First-principles data

| Compound | Space group | System | Theory | Remark | Formation enthalpy [eV per atom] |
|---|---|---|---|---|---|
| V6GaIr | Pm-3 | 1 + 1 superlattice | OFR2 | doubtful: it includes the strain energy of another functional's geometry | -0.38 |
| lithium strontium plutonium chloride LiSrPuCl6 | P-31c | - | r2SCAN+rVV10 | - | -2.51 |
| rhodium tin silicide Rh5SnSi | P4/mmm | - | r²SCAN | - | -0.40 |
| ZnCoBa2O2S2 | P3m1 | - | HSE06 | - | -1.92 |